Computed values

Crystal; Symmetry; Functional; Hyperbolic window width [eV]; Mean imaginary dielectric constant ε₂ due to interband transitions at wavelengths of 800 to 2500 nm
La8NiRh2C; P2/m; DFT (r2SCAN); 0.00; 35
Ca2RhGe; Amm2; DFT (r2SCAN); 0.45; 17
AgZn6Al5; C2/m; DFT (r2SCAN); 0.00; 83
La2Rh4GaP3; P-4m2; DFT (r2SCAN); 0.00; 30
Hf4ZnGa3; Pmm2; DFT (r2SCAN); 0.00; 25
LaSi3; P63/mmc; DFT (r2SCAN); 0.00; 28
Zr2Ag4Zn3; Fmmm; DFT (r2SCAN); 0.00; 46
La2Au2Sn; Immm; DFT (r2SCAN); 0.00; 32
Ca2RuIrSi2; P-4m2; DFT (r2SCAN); 0.02; 16
La2Au3Zn4Ge; P-4m2; DFT (r2SCAN); 0.00; 42
BaPt2B; Ima2; DFT (r2SCAN); 0.00; 22
Mg8AgZn2; Immm; DFT (r2SCAN); 0.00; 47
Ba2PtCu6Ga; R-3m; DFT (r2SCAN); 0.00; 32
BaPt2In; P63/mmc; DFT (r2SCAN); 0.29; 27
Ga5Ge; Cmmm; DFT (r2SCAN); 0.00; 75
Nb2VRh; P42/mmc; DFT (r2SCAN); 0.00; 70
Pd2GaBi; Pmmn; DFT (r2SCAN); 0.00; 36
MnFe6Ge6; P6/mmm; DFT (r2SCAN); 0.00; 38
Y3Cu2Al; P4/mmm; DFT (r2SCAN); 0.00; 32
rutile TaO2; P42/mnm; DFT (r2SCAN); 1.93; 0.85
BaSnTe2F; P4/nmm; r²SCAN+rVV10; 0.26; 7.5
Sr2CaAu4Al3; P-4m2; DFT (r2SCAN); 0.00; 46
Ca2YMg5; I4/mmm; DFT (r2SCAN); 0.00; 32
La8P3SeS4; R-3m; r²SCAN+rVV10; 0.00; 2.3